PBE0 gives the vacancy-vacancy pair (V_O–V_Si) in zircon-type ZrSiO4 (remark: the host may rearrange around v_O–v_Si(+1); v_O–v_Si can rearrange into a lower defect; the host may rearrange around v_Si(-1); v_Si can rearrange into a lower defect) a binding energy (V_O⁺² + V_Si⁻¹ → (V_O-V_Si)⁺¹, energy released on pairing) of 4.15 eV.
r²SCAN gives the Bi-Sb pair (Bi_Si–Sb_Si) in diamond cubic silicon [No. 227] a binding energy (Bi_Si⁺¹ + Sb_Si⁺¹ → (Bi_Si-Sb_Si)⁺², energy released on pairing) of -0.49 eV.
r²SCAN gives the Ca-La pair (Ca_Hf–La_Hf) in monoclinic hafnia (remark: the host may rearrange around Ca_Hf–La_Hf(0); the host may rearrange around Ca_Hf(0)) a binding energy (Ca_Hf⁰ + La_Hf⁰ → (Ca_Hf-La_Hf)⁰, energy released on pairing) of 0.87 eV.
r²SCAN predicts that the S-S pair (S_P–S_P) in 3C-gallium(III) phosphide has a binding energy (S_P⁺¹ + S_P⁺¹ → (S_P-S_P)⁺², energy released on pairing) of -0.33 eV.
HSE gives the vacancy-H pair (V_C–H_i) in 4H-silicon carbide a binding energy (p-type limit, EF = Ev, energy released on pairing) of 0.83 eV, a binding energy (EF = Ev + Eg/2, energy released on pairing) of 2.34 eV, a binding energy (n-type limit, EF = Ec, energy released on pairing) of 0.72 eV and a binding energy (neutral pair from neutral constituents, energy released on pairing) of 3.00 eV.
HSE gives O on P's site next to Sn on In's site in zinc-blende InP [F-43m] a binding energy (p-type limit, EF = Ev, energy released on pairing) of -0.45 eV, a binding energy (EF = Ev + Eg/2, energy released on pairing) of -0.09 eV, a binding energy (n-type limit, EF = Ec, energy released on pairing) of 1.05 eV and a binding energy (neutral pair from neutral constituents, energy released on pairing) of 1.05 eV.
HSE predicts that the Si-Ta pair (Si_Zr–Ta_Zr) in monoclinic zirconium dioxide (remark: some electrons of Si_Zr–Ta_Zr(-2) may be the host's own; some electrons of Si_Zr(-2) may be the host's own) has a binding energy (n-type limit, EF = Ec, energy released on pairing) of 0.11 eV.
HSE predicts that the Na-H pair (Na_Cu–H_i) in cuprite copper(I) oxide (remark: Na_Cu–H_i(-1) is lower with its parts further apart; the host may rearrange around H_i(-1)) has a binding energy (n-type limit, EF = Ec, energy released on pairing) of 0.15 eV.
HSE predicts that the S-vacancy pair (S_N–V_N) in wurtzite gallium(III) nitride [No. 186] has a binding energy (S_N⁺¹ + V_N⁺¹ → (S_N-V_N)⁺², energy released on pairing) of -0.18 eV, a binding energy (S_N⁺¹ + V_N⁰ → (S_N-V_N)⁺¹, energy released on pairing) of 0.53 eV and a binding energy (S_N⁺¹ + V_N⁻¹ → (S_N-V_N)⁰, energy released on pairing) of 1.21 eV.
HSE predicts that the Zn-vacancy pair (Zn_Ga–V_Ga) in IGZO [No. 10] (ordered alloy phase) (remark: Zn_Ga–v_Ga(+1) can rearrange into a lower defect; the host may rearrange around Zn_Ga–v_Ga(+1); the host may rearrange around v_Ga(0); v_Ga can rearrange into a lower defect) has a binding energy (Zn_Ga⁺¹ + V_Ga⁰ → (Zn_Ga-V_Ga)⁺¹, energy released on pairing) of 1.52 eV.
HSE predicts that the Al-vacancy pair (Al_Si–V_N) in beta-silicon nitride has a binding energy (p-type limit, EF = Ev, energy released on pairing) of 1.65 eV, a binding energy (EF = Ev + Eg/2, energy released on pairing) of 1.41 eV, a binding energy (n-type limit, EF = Ec, energy released on pairing) of -1.28 eV and a binding energy (neutral pair from neutral constituents, energy released on pairing) of 3.70 eV.
HSE predicts that the Si-vacancy pair (Si_In–V_In) in bixbyite indium(III) oxide has a binding energy (n-type limit, EF = Ec, energy released on pairing) of 1.71 eV and a binding energy (neutral pair from neutral constituents, energy released on pairing) of 1.89 eV.
HSE predicts that the Sr-Sr pair (Sr_Hf–Sr_Hf) in HZO [No. 7] (ordered alloy phase) (remark: the host may rearrange around Sr_Hf–Sr_Hf(+1); a lower state of Sr_Hf–Sr_Hf(+1) may be missing; the host may rearrange around Sr_Hf(+1)) has a binding energy (Sr_Hf⁰ + Sr_Hf⁺¹ → (Sr_Hf-Sr_Hf)⁺¹, energy released on pairing) of 0.76 eV.
HSE gives C on Si's site next to Mg on Si's site in α-quartz SiO2 [P3221] (remark: C_Si–Mg_Si can rearrange into a lower defect) a binding energy (EF = Ev + Eg/2, energy released on pairing) of 0.89 eV.
r²SCAN predicts that N on O's site next to a vacancy of O in MgO [Fm-3m] (remark: N_O–v_O(+5) may not be converged) has a binding energy (N_O⁺³ + V_O⁺² → (N_O-V_O)⁺⁵, energy released on pairing) of -1.02 eV.
PBE0 gives Hf on Al's site next to La on Al's site in alpha-Al2O3 [R-3c] a binding energy (Hf_Al⁺¹ + La_Al⁺¹ → (Hf_Al-La_Al)⁺², energy released on pairing) of 0.09 eV, a binding energy (Hf_Al⁺¹ + La_Al⁰ → (Hf_Al-La_Al)⁺¹, energy released on pairing) of 0.41 eV, a binding energy (Hf_Al⁰ + La_Al⁰ → (Hf_Al-La_Al)⁰, energy released on pairing) of 0.55 eV and a binding energy (Hf_Al⁻¹ + La_Al⁰ → (Hf_Al-La_Al)⁻¹, energy released on pairing) of 0.61 eV.
PBE0 gives the Mg-N pair (Mg_Sc–N_O) in cubic scandia [No. 206] a binding energy (Mg_Sc⁻¹ + N_O⁺⁴ → (Mg_Sc-N_O)⁺³, energy released on pairing) of 1.63 eV, a binding energy (Mg_Sc⁻¹ + N_O⁺³ → (Mg_Sc-N_O)⁺², energy released on pairing) of 1.85 eV, a binding energy (Mg_Sc⁻¹ + N_O⁺² → (Mg_Sc-N_O)⁺¹, energy released on pairing) of 0.83 eV, a binding energy (Mg_Sc⁻¹ + N_O⁺¹ → (Mg_Sc-N_O)⁰, energy released on pairing) of 0.48 eV, a binding energy (Mg_Sc⁻¹ + N_O⁰ → (Mg_Sc-N_O)⁻¹, energy released on pairing) of 0.08 eV and a binding energy (Mg_Sc⁻¹ + N_O⁻¹ → (Mg_Sc-N_O)⁻², energy released on pairing) of -0.57 eV.
PBE0 gives the B-F pair (B_Si–F_O) in zircon-type hafnium orthosilicate (remark: the host may rearrange around F_O(-1)) a binding energy (B_Si⁻¹ + F_O⁻¹ → (B_Si-F_O)⁻², energy released on pairing) of -0.35 eV.
HSE gives Si on La's site next to Zr on La's site in hexagonal La2O3 [P-3m1] a binding energy (EF = Ev + Eg/2, energy released on pairing) of 0.30 eV.
HSE predicts that the C-Fe pair (C_O–Fe_Ga) in monoclinic gallium(III) oxide (remark: the host may rearrange around C_O–Fe_Ga(+5); C_O–Fe_Ga(+5) may not be converged) has a binding energy (C_O⁺⁴ + Fe_Ga⁺¹ → (C_O-Fe_Ga)⁺⁵, energy released on pairing) of 1.26 eV.
r²SCAN predicts that the H-O pair (H_i–O_i) in zinc-blende SiGe (ordered alloy phase) has a binding energy (H_i⁺¹ + O_i⁰ → (H_i-O_i)⁺¹, energy released on pairing) of 0.44 eV and a binding energy (H_i⁻¹ + O_i⁰ → (H_i-O_i)⁻¹, energy released on pairing) of 0.26 eV.
HSE gives the vacancy-H pair (V_O–H_i) in alpha-quartz germania a binding energy (V_O⁰ + H_i⁺¹ → (V_O-H_i)⁺¹, energy released on pairing) of 0.25 eV.
PBE0 gives the N-N pair (N_i–N_i) in wurtzite aluminum nitride a binding energy (N_i⁺¹ + N_i⁺¹ → (N_i-N_i)⁺², energy released on pairing) of 1.91 eV, a binding energy (N_i⁰ + N_i⁺¹ → (N_i-N_i)⁺¹, energy released on pairing) of 2.07 eV, a binding energy (N_i⁰ + N_i⁰ → (N_i-N_i)⁰, energy released on pairing) of 1.61 eV, a binding energy (N_i⁻¹ + N_i⁰ → (N_i-N_i)⁻¹, energy released on pairing) of 0.91 eV and a binding energy (N_i⁻¹ + N_i⁻¹ → (N_i-N_i)⁻², energy released on pairing) of 0.17 eV.
HSE gives the B-B pair (B_Si–B_Si) in sinoite (disilicon dinitride oxide) (remark: the host may rearrange around B_Si–B_Si(+1)) a binding energy (p-type limit, EF = Ev, energy released on pairing) of 1.79 eV.